Computed values

triclinic CuOs2F12 [P-1] | r2SCAN+U+rVV10 | field gradient's asymmetry (Cu) 0.99 | quadrupole coupling size (Cu) 132 MHz | highest NQR line (Cu) 76.2 MHz
tetragonal Zr2Rh4Pt2B [I4/mmm] | DFT-r2SCAN | field gradient's asymmetry (B) 0.00